[r2SCAN and HSE06] Hg-1212 (Ba2CaCu2HgO6): high-frequency dielectric constant ε_∞ = 4.37, phonon contribution to the static permittivity = 6.85, RI = 2.09, birefringence = 0.042, reflectivity below the band gap = 0.124, electronic polarisability = 24.2 Å³ per formula unit